First-principles data

Cs2Ac2HfSe6 (C2/m) by r²SCAN+rVV10 => EFG tensor eigenvalue Vzz for Hf -2.28 ×10²¹ V/m², Hf quadrupolar asymmetry parameter ηQ 0.97, magnitude of the Hf quadrupole coupling constant 186 MHz, maximum hafnium nuclear quadrupole resonance (NQR) frequency 35.8 MHz
KTl2Br4 (P2/m, monoclinic) by r²SCAN+rVV10 => EFG tensor eigenvalue Vzz for K -0.87 ×10²¹ V/m², K quadrupolar asymmetry parameter ηQ 0.16, magnitude of the K quadrupole coupling constant 1.28 MHz, maximum potassium nuclear quadrupole resonance (NQR) frequency 0.641 MHz
FeRh2Cu2 (R-3m) by DFT (r2SCAN) => EFG tensor eigenvalue Vzz for Fe 1.98 ×10²¹ V/m², Fe quadrupolar asymmetry parameter ηQ 0.00, EFG tensor eigenvalue Vzz for Rh 1.58 ×10²¹ V/m², Rh quadrupolar asymmetry parameter ηQ 0.00, EFG tensor eigenvalue Vzz for Cu 1.97 ×10²¹ V/m², Cu quadrupolar asymmetry parameter ηQ 0.00
Ba2Pt6BSb (R-3m, rhombohedral) by DFT (r2SCAN) => EFG tensor eigenvalue Vzz for Ba -2.76 ×10²¹ V/m², Ba quadrupolar asymmetry parameter ηQ 0.00, magnitude of the Ba quadrupole coupling constant 15.8 MHz, maximum barium nuclear quadrupole resonance (NQR) frequency 7.88 MHz, B quadrupolar asymmetry parameter ηQ 0.00
Cs3As2S4 (C2/c, monoclinic) by r²SCAN+rVV10 => EFG tensor eigenvalue Vzz for As -12.9 ×10²¹ V/m², As quadrupolar asymmetry parameter ηQ 0.10, magnitude of the As quadrupole coupling constant 97.3 MHz, maximum arsenic nuclear quadrupole resonance (NQR) frequency 48.8 MHz
CaPt2SnSi (P4/nmm, tetragonal) by DFT (r2SCAN) => EFG tensor eigenvalue Vzz for Ca 1.36 ×10²¹ V/m², Ca quadrupolar asymmetry parameter ηQ 0.00, magnitude of the Ca quadrupole coupling constant 1.34 MHz, maximum calcium nuclear quadrupole resonance (NQR) frequency 0.287 MHz, EFG tensor eigenvalue Vzz for Sn -12.1 ×10²¹ V/m², Sn quadrupolar asymmetry parameter ηQ 0.00
Ag2MgSiS4 (I-42m) by DFT (r2SCAN) => EFG tensor eigenvalue Vzz for Si 0.22 ×10²¹ V/m², Si quadrupolar asymmetry parameter ηQ 0.00, EFG tensor eigenvalue Vzz for S 10.9 ×10²¹ V/m², S quadrupolar asymmetry parameter ηQ 0.18, magnitude of the S quadrupole coupling constant 18.3 MHz, maximum sulfur nuclear quadrupole resonance (NQR) frequency 9.20 MHz
YSc5Pd6 (Cmmm, orthorhombic) by DFT (r2SCAN) => EFG tensor eigenvalue Vzz for Y 0.34 ×10²¹ V/m², Y quadrupolar asymmetry parameter ηQ 0.37
Mg2HfPt9 (P4/mmm, tetragonal) by DFT (r2SCAN) => EFG tensor eigenvalue Vzz for Mg 0.09 ×10²¹ V/m², Mg quadrupolar asymmetry parameter ηQ 0.00, magnitude of the Mg quadrupole coupling constant 0.424 MHz, maximum magnesium nuclear quadrupole resonance (NQR) frequency 0.127 MHz, Hf quadrupolar asymmetry parameter ηQ 0.00
La9In4 (I4/m, tetragonal) by DFT (r2SCAN) => EFG tensor eigenvalue Vzz for In 3.32 ×10²¹ V/m², In quadrupolar asymmetry parameter ηQ 0.29, magnitude of the In quadrupole coupling constant 62.1 MHz, maximum indium nuclear quadrupole resonance (NQR) frequency 10.3 MHz
Ba2RhAg2 (C2/m, monoclinic) by DFT (r2SCAN) => EFG tensor eigenvalue Vzz for Rh -5.44 ×10²¹ V/m², Rh quadrupolar asymmetry parameter ηQ 0.83
Sc6Ge2PSe3 (C2/m, monoclinic) by DFT (r2SCAN) => EFG tensor eigenvalue Vzz for Ge -0.48 ×10²¹ V/m², Ge quadrupolar asymmetry parameter ηQ 0.12, magnitude of the Ge quadrupole coupling constant 2.29 MHz, maximum germanium nuclear quadrupole resonance (NQR) frequency 0.381 MHz, EFG tensor eigenvalue Vzz for P -0.37 ×10²¹ V/m², P quadrupolar asymmetry parameter ηQ 0.26